Ba2CaSnTe4 (P2/m) by DFT (r2SCAN) => unit cell volume (8 atoms) 305.4 Å³
B20 RuGe by DFT (PBEsol) => unit cell volume (Z = 4) 112.6 Å³
tetragonal TaTi2AlB (P4/mmm) by DFT (PBEsol) => unit cell volume 76.71 Å³, number of formula units Z 1, volume per atom 15.34 Å³
tetragonal LiRbS (P42/mmc) by DFT (PBEsol) => unit cell volume 175.9 Å³, number of formula units Z 2
rhombohedral Mg2Cd3SeTe4 (R3m) by hybrid DFT (HSE06) => unit cell volume (hexagonal axes) 997.9 Å³, number of atoms in the cell 30
monoclinic GaZrO4 (C2/m) by r2SCAN+rVV10 => unit cell volume 591.4 Å³, number of formula units Z 8, volume per atom 12.32 Å³
orthorhombic RbSiON (Iba2) by DFT (r2SCAN) => unit cell volume 476.5 Å³, number of formula units Z 8, volume per atom 14.89 Å³
hexagonal LaNiP (P-6m2) by DFT (r2SCAN) => unit cell volume (Z = 1) 57.48 Å³, volume per atom 19.16 Å³
cubic Ni3Fe (Fm-3m) by DFT (PBE) => unit cell volume (Z = 4) 179.3 Å³
tetragonal Ti2Ag (I4/mmm) by DFT (r2SCAN) => unit cell volume 103.1 Å³, number of atoms in the cell 6
tetragonal LiBeVO4 (I-4) by DFT (r2SCAN) => unit cell volume (Z = 2) 154.0 Å³
monoclinic YScSi2O7 (C2) by DFT (PBEsol) => unit cell volume 266.8 Å³, number of atoms in the cell 22, volume per atom 12.13 Å³